First-principles data

ZrNbNiP (space group P21/m) by r2SCAN => optical dielectric constant (real part, 633 nm) 6.4, absorptive part ε$_2$ of the complex permittivity for 633 nm light 19
MgAgIn (space group P-6m2) by r2SCAN => distance between the nearest silver and indium atoms 2.74 angstrom, distance between the nearest magnesium and silver atoms 3.17 angstrom
Co6 Hf1 Zn5 (space group #65) by r2SCAN => ħω_p 2.74 eV, Fermi velocity v$_F$ (rms) 2.52 ×10⁵ m/s, figure of merit ρ$_{0λ}$ 18.4 ×10⁻¹⁶ Ω m², ħω_p,min 2.25 eV, maximum plasma frequency 3.49 eV, product of resistivity and electron mean free path along the most favourable axis 11.8 ×10⁻¹⁶ Ω m²
Bi2 O1 S2 (space group #129) by rVV10 => min. optical phonon freq. at Γ (imag. as negative) 24.03 cm-1